PBEsol+DMFT gives Co$_2$YSi$_2$ (space group I4/mmm) (on the lattice of YAu2Si2) a Sommerfeld coefficient of 26.820 mJ/(mol K²). DFT (r2SCAN) predicts that Zn$_6$CuNi (space group I4/mmm) has an E$_{hull}$ of 69 meV per atom, an energy of cohesion of 2.27 eV/atom, a DOS(E$_F$) of 0.22 per eV per atom, a bare Sommerfeld coefficient of 4.16 mJ/(mol K²) and a D$_{calc}$ of 8.23 g cm⁻³. DFT (r2SCAN) gives Pt$_6$IrRh (space group C2/m) an E$_{hull}$ of 35 meV per atom, an energy of cohesion of 5.81 eV/atom, a DOS(E$_F$) of 1.31 per eV per atom, a bare Sommerfeld coefficient of 24.72 mJ/(mol K²), a D$_{calc}$ of 20.29 g cm⁻³ and an E$_{form}$ (SOC) of 0.023 eV/atom. PBEsol+DMFT gives Fe2Al (space group I4/mmm) a Sommerfeld coefficient of 73.56 mJ/(mol K²). PBEsol+DMFT predicts that Pt$_3$Pd$_2$NiSb$_6$ (space group R$\bar{3}$) has a Sommerfeld coefficient of 13.97 mJ/(mol K²). DFT (r2SCAN) predicts that Zn$_3$Ca$_3$Te$_2$O$_{12}$ garnet has a S$_{vib}$(50 K) of 20 J/(mol K), a S$_{vib}$(100 K) of 86 J/(mol K), a S$_{vib}$(200 K) of 244 J/(mol K), a S$_{vib}$(298 K) of 380 J/(mol K), a S$_{vib}$(600 K) of 680 J/(mol K) and a S$_{vib}$(1000 K) of 922 J/(mol K). DFT (r2SCAN) gives chromium disilicide (CrSi$_2$) (space group I4/mmm) an E$_{hull}$ of 0.0 meV per atom, an energy of cohesion of 4.54 eV/atom, a DOS(E$_F$) of 0.05 per eV per atom, a bare Sommerfeld coefficient of 0.39 mJ/(mol K²) and a D$_{calc}$ of 5.16 g cm⁻³. Measurements on CrSi2 (P6222) find a density of 4.978 g/cm³ (X-ray). DFT (r2SCAN) gives InHfRu$_2$ (space group P4/mmm) an E$_{hull}$ of 32 meV per atom, an energy of cohesion of 5.84 eV/atom, a DOS(E$_F$) of 0.50 per eV per atom, a bare Sommerfeld coefficient of 4.72 mJ/(mol K²), a D$_{calc}$ of 12.48 g cm⁻³ and an E$_{form}$ (SOC) of -0.502 eV/atom. PBEsol+DMFT predicts that VTi$_3$C$_2$P$_2$ (space group P$\bar{3}$m1) has a Sommerfeld coefficient of 9.760 mJ/(mol K²). r²SCAN+rVV10 gives Dy$_4$BIBr$_4$ (space group C2/m) (remark: 4f levels left out) an E$_{hull}$ of 2 meV per atom, a DOS(E$_F$) of 0.38 per eV per atom, a bare Sommerfeld coefficient of 9.0 mJ/(mol K²), a D$_{calc}$ of 6.61 g cm⁻³ and an E$_{form}$ (SOC) of -1.576 eV/atom. PBEsol+DMFT predicts that HfZrVS6 (space group P312) has a Sommerfeld coefficient of 41.130 mJ/(mol K²). r²SCAN+U gives AmMn$_2$BaO$_5$ (space group P4/mmm) an E$_{hull}$ of 0.0 meV per atom, a DOS(E$_F$) of 0.14 per eV per atom, a bare Sommerfeld coefficient of 2.88 mJ/(mol K²), a D$_{calc}$ of 7.83 g cm⁻³ and an E$_{form}$ (SOC) of -2.698 eV/atom. DFT (r2SCAN) predicts that wurtz-stannite CdAg$_2$SiS$_4$ has a S$_{vib}$(50 K) of 54.4 J/(mol K), a S$_{vib}$(100 K) of 116.0 J/(mol K), a S$_{vib}$(200 K) of 211.2 J/(mol K), a S$_{vib}$(298 K) of 279.2 J/(mol K), a S$_{vib}$(600 K) of 410.4 J/(mol K) and a S$_{vib}$(1000 K) of 510.4 J/(mol K). r²SCAN+U gives CoNi$_2$AgF$_8$ (space group Cmmm) a C$_V$,m at 50 K of 48 J/(mol K), a C$_V$,m at 100 K of 128 J/(mol K), a C$_V$,m at 200 K of 222 J/(mol K), a C$_V$,m at 298 K of 259 J/(mol K), a C$_V$,m at 600 K of 288 J/(mol K) and a C$_V$,m at 1000 K of 295 J/(mol K). DFT (r2SCAN) gives Ba6Ag5Sn (space group Immm) an E$_{hull}$ of 67 meV per atom, an energy of cohesion of 2.82 eV/atom, a DOS(E$_F$) of 0.78 per eV per atom, a bare Sommerfeld coefficient of 22.0 mJ/(mol K²), a D$_{calc}$ of 5.88 g cm⁻³ and an E$_{form}$ (SOC) of -0.330 eV/atom. DFT (r2SCAN) gives Y2Pd3AuSi4 (space group P-4m2) an E$_{hull}$ of 0.0 meV per atom, an energy of cohesion of 5.16 eV/atom, a DOS(E$_F$) of 0.36 per eV per atom, a bare Sommerfeld coefficient of 8.4 mJ/(mol K²), a D$_{calc}$ of 7.75 g cm⁻³ and an E$_{form}$ (SOC) of -0.897 eV/atom. DFT (r2SCAN) predicts that Rh$_2$BaSi$_2$ (space group I4/mmm) has an E$_{hull}$ of 20 meV per atom, an energy of cohesion of 5.39 eV/atom, a DOS(E$_F$) of 0.23 per eV per atom, a bare Sommerfeld coefficient of 2.70 mJ/(mol K²) and a D$_{calc}$ of 6.43 g cm⁻³. DFT (r2SCAN) predicts that MgLa$_2$ (space group I4/mmm) has an E$_{hull}$ of 7 meV per atom, an energy of cohesion of 3.28 eV/atom, a DOS(E$_F$) of 0.69 per eV per atom, a bare Sommerfeld coefficient of 4.86 mJ/(mol K²) and a D$_{calc}$ of 4.93 g cm⁻³. DFT (r2SCAN) predicts that Au$_5$Y$_3$ (space group P$\bar{6}$2m) has an E$_{hull}$ of 52 meV per atom, an energy of cohesion of 4.56 eV/atom, a DOS(E$_F$) of 0.48 per eV per atom, a bare Sommerfeld coefficient of 9.12 mJ/(mol K²), a D$_{calc}$ of 11.76 g cm⁻³ and an E$_{form}$ (SOC) of -0.910 eV/atom. DFT (r2SCAN) predicts that AlPd$_8$Se$_2$ (space group C2/m) has an E$_{hull}$ of 52 meV per atom, an energy of cohesion of 4.12 eV/atom, a DOS(E$_F$) of 0.44 per eV per atom, a bare Sommerfeld coefficient of 11.3 mJ/(mol K²) and a D$_{calc}$ of 10.03 g cm⁻³. DFT-PBEsol predicts that RhRuTi$_2$ (space group Fm$\bar{3}$m) has a wavenumber of the lowest-lying optical phonon at the Brillouin zone centre (negative if imaginary) of 178.2 cm⁻¹, a directionally averaged linear coefficient of thermal expansion (CTE) at 300 K of 8.258 ppm/K, an average Grüneisen parameter at 300 K of 1.972, an isobaric heat capacity at 300 K of 96.68 J/(mol K) and a S at 298.15 K of 123.56 J/(mol K). DFT (r2SCAN) predicts that magnesium sulfide (MgS) (space group R3m) has a S$_{vib}$(50 K) of 3.8 J/(mol K), a S$_{vib}$(100 K) of 13.4 J/(mol K), a S$_{vib}$(200 K) of 34.0 J/(mol K), a S$_{vib}$(298 K) of 50.4 J/(mol K), a S$_{vib}$(600 K) of 82.8 J/(mol K) and a S$_{vib}$(1000 K) of 107.8 J/(mol K). Experimentally, MgS (Fm-3m) has a standard entropy of 50.33 J/(mol K) (298.15 K). DFT (r2SCAN) gives MoGd$_2$O$_6$ (space group I4$_1$/acd) a C$_V$,m at 50 K of 36.0 J/(mol K), a C$_V$,m at 100 K of 82.8 J/(mol K), a C$_V$,m at 200 K of 142.2 J/(mol K), a C$_V$,m at 298 K of 173.7 J/(mol K), a C$_V$,m at 600 K of 207.9 J/(mol K) and a C$_V$,m at 1000 K of 217.8 J/(mol K). DFT (r2SCAN) predicts that SnCr$_2$MgSe$_6$ (space group R3) has a C$_V$,m at 50 K of 71 J/(mol K), a C$_V$,m at 100 K of 159 J/(mol K), a C$_V$,m at 200 K of 219 J/(mol K), a C$_V$,m at 298 K of 235 J/(mol K), a C$_V$,m at 600 K of 246 J/(mol K) and a C$_V$,m at 1000 K of 248 J/(mol K). DFT (r2SCAN) predicts that GaEuGe (space group P6$_3$/mmc) has an E$_{hull}$ of 0.0 meV per atom, an energy of cohesion of 3.67 eV/atom, a DOS(E$_F$) of 0.53 per eV per atom, a bare Sommerfeld coefficient of 3.75 mJ/(mol K²) and a D$_{calc}$ of 7.04 g cm⁻³. r²SCAN, harmonic, at constant volume predicts that CaRu2Ge2 (space group I4/mmm) has a r2SCAN harmonic phonon heat capacity at 298 K of 116.0 J/(mol K). PBEsol+DMFT gives IrTi$_2$Si$_3$ (space group P4/mmm) a Sommerfeld coefficient of 6.378 mJ/(mol K²). r²SCAN, harmonic predicts that Ga$_2$CuAgO$_4$ (space group P$\bar{6}$m2) has a r2SCAN ratio of the top to the bottom of the first phonon gap (1 if gapless) of 1.05, a vibrational zero-point energy at the r²SCAN level of 62.8 meV per atom and a r²SCAN-calculated S$_{vib}$ at 298 K of 169.6 J/(mol K). DFT (r2SCAN) gives hcp yttrium (Y) (space group P6$_3$/mmc) a C$_V$,m at 50 K of 11.8 J/(mol K), a C$_V$,m at 100 K of 20.2 J/(mol K), a C$_V$,m at 200 K of 23.6 J/(mol K), a C$_V$,m at 298 K of 24.3 J/(mol K), a C$_V$,m at 600 K of 24.8 J/(mol K) and a C$_V$,m at 1000 K of 24.9 J/(mol K). In experiments on it, the heat capacity is 26.53 J/(mol K) (hexagonal). r²SCAN+U gives ordered Sr$_{0.5}$Ca$_{3.5}$Co$_3$FeO$_{12}$ (space group Amm2) an E$_{hull}$ of 94 meV per atom, a DOS(E$_F$) of 0.10 per eV per atom, a bare Sommerfeld coefficient of 4.6 mJ/(mol K²) and a D$_{calc}$ of 4.72 g cm⁻³. PBEsol+DMFT gives CuPtCo$_5$ (space group I4mm) a Sommerfeld coefficient of 122.64 mJ/(mol K²). r²SCAN+rVV10 gives amorphous Te$_{0.43}$S$_{0.38}$Ge$_{0.19}$ (remark: a learned potential made the glass; the alloy has partly unmixed) a S$_{vib}$(300 K) of 4.80 k_B per atom and a zero-point energy of 30.9 meV per atom.